Simulation summary

With DFT-r2SCAN, we obtain for LaNd3Al4O12 (R32) an energy above the ground-state hull of 2 meV atom⁻¹ and a ρ_calc of 6.77 g/cm3.
With DFT-r2SCAN, we obtain for ordered TiMnCoGe0.5Si0.5 (P-4m2) an energy above the ground-state hull of 147 meV atom⁻¹, a cohesive energy per atom of 4.66 eV atom⁻¹ and a ρ_calc of 7.52 g/cm3.
With r²SCAN+U, we obtain for LiFePtO4 (Imma) an energy above the ground-state hull of 0.0 meV atom⁻¹, a ρ_calc of 6.92 g/cm3 and a formation enthalpy with spin-orbit coupling of -1.461 eV atom⁻¹.
Calculations on FeV2O6 (P21/c) with r²SCAN+U yield an energy above the ground-state hull of 25 meV atom⁻¹ and a ρ_calc of 4.72 g/cm3.
Calculations on HoBi2O4Cl (P4/mmm) with DFT-r2SCAN (remark: 4f levels left out) yield an energy above the ground-state hull of 0.0 meV atom⁻¹, a ρ_calc of 8.53 g/cm3 and a formation enthalpy with spin-orbit coupling of -2.166 eV atom⁻¹.
With DFT-r2SCAN, we obtain for CsLiPdF6 (P312) an energy above the ground-state hull of 31 meV atom⁻¹, a cohesive energy per atom of 3.59 eV atom⁻¹ and a ρ_calc of 3.81 g/cm3.
With r²SCAN+U+rVV10, we obtain for Ca2MnBr6 (C2/m) an energy above the ground-state hull of 13 meV atom⁻¹ and a ρ_calc of 3.72 g/cm3.
Calculations on LiScPaS4 (Imma) with DFT-r2SCAN yield an energy above the ground-state hull of 46 meV atom⁻¹, a cohesive energy per atom of 5.33 eV atom⁻¹, a ρ_calc of 4.09 g/cm3 and a formation enthalpy with spin-orbit coupling of -1.933 eV atom⁻¹.
Calculations on Na2Ti3O7 (P21/m) with DFT-r2SCAN yield an energy above the ground-state hull of 8 meV atom⁻¹, a cohesive energy per atom of 6.03 eV atom⁻¹ and a ρ_calc of 3.46 g/cm3. Experiment gives Na2Ti3O7 (P21/m) a density of 3.425 g/cm³ (298 K).
With DFT-r2SCAN, we obtain for K3Cd2SbO6 (C2/m) an energy above the ground-state hull of 0.0 meV atom⁻¹, a cohesive energy per atom of 3.64 eV atom⁻¹, a ρ_calc of 5.28 g/cm3 and a formation enthalpy with spin-orbit coupling of -1.612 eV atom⁻¹.
Calculations on K4P2Se6·4H2O (Cmce) with DFT-r2SCAN yield an energy above the ground-state hull of 0.0 meV atom⁻¹, a cohesive energy per atom of 3.33 eV atom⁻¹ and a ρ_calc of 2.85 g/cm3.
Calculations on BiZrCl2 (P-1) with r²SCAN+rVV10 yield an energy above the ground-state hull of 56 meV atom⁻¹, a cohesive energy per atom of 4.26 eV atom⁻¹, a ρ_calc of 5.76 g/cm3 and a formation enthalpy with spin-orbit coupling of -1.463 eV atom⁻¹.
With DFT-r2SCAN, we obtain for ordered Na0.5Li0.5HgF3 (R-3) an energy above the ground-state hull of 35 meV atom⁻¹, a cohesive energy per atom of 3.04 eV atom⁻¹, a ρ_calc of 7.11 g/cm3 and a formation enthalpy with spin-orbit coupling of -2.148 eV atom⁻¹.
With r²SCAN+rVV10, we obtain for Cs2BaCdCl6 (Fm-3m) an energy above the ground-state hull of 62 meV atom⁻¹, a cohesive energy per atom of 3.55 eV atom⁻¹ and a ρ_calc of 3.53 g/cm3.
With r²SCAN+U, we obtain for MgCo5(P2O7)4 (P1) an energy above the ground-state hull of 95 meV atom⁻¹ and a ρ_calc of 3.44 g/cm3.
With DFT-r2SCAN, we obtain for ordered Ba0.875Sr0.125TiO3 (I4mm) an energy above the ground-state hull of 4 meV atom⁻¹, a cohesive energy per atom of 6.45 eV atom⁻¹ and a ρ_calc of 5.87 g/cm3.
With r²SCAN+rVV10, we obtain for La7RhCl12 (R-3) an energy above the ground-state hull of 119 meV atom⁻¹, a cohesive energy per atom of 4.87 eV atom⁻¹ and a ρ_calc of 3.71 g/cm3.
Calculations on CsRh3S5 (C2/m) with DFT-r2SCAN yield an energy above the ground-state hull of 0.0 meV atom⁻¹, a cohesive energy per atom of 4.28 eV atom⁻¹ and a ρ_calc of 5.58 g/cm3.
With r²SCAN+rVV10, we obtain for Rb3Ho2ErTe6 (C2/m) (remark: 4f levels left out) an energy above the ground-state hull of 0.0 meV atom⁻¹ and a ρ_calc of 5.81 g/cm3.
With r²SCAN+rVV10, we obtain for C14H20CoCuN4O12 (P-1) an energy above the ground-state hull of 202 meV atom⁻¹, a cohesive energy per atom of 4.72 eV atom⁻¹ and a ρ_calc of 2.01 g/cm3.
With DFT-r2SCAN, we obtain for Fr2Rb3AtO6 (C2/m) an energy above the ground-state hull of 0.0 meV atom⁻¹, a ρ_calc of 6.30 g/cm3 and a formation enthalpy with spin-orbit coupling of -1.122 eV atom⁻¹.
Calculations on Cs8SI3Cl3 (R-3m) with r²SCAN+rVV10 yield an energy above the ground-state hull of 71 meV atom⁻¹, a cohesive energy per atom of 3.02 eV atom⁻¹, a ρ_calc of 3.39 g/cm3 and a formation enthalpy with spin-orbit coupling of -1.837 eV atom⁻¹.
Calculations on C15H18O3 (C2) with r²SCAN+rVV10 yield an energy above the ground-state hull of 182 meV atom⁻¹, a cohesive energy per atom of 4.81 eV atom⁻¹ and a ρ_calc of 1.37 g/cm3.
With r²SCAN+rVV10, we obtain for RbPuH2Cl8 (P-1) an energy above the ground-state hull of 45 meV atom⁻¹, a cohesive energy per atom of 3.13 eV atom⁻¹, a ρ_calc of 3.06 g/cm3 and a formation enthalpy with spin-orbit coupling of -1.516 eV atom⁻¹.